Simulation summary

A15 V3Sn [Pm-3n] | r²SCAN+D4 | m_spin(V): 1.47 Bohr magnetons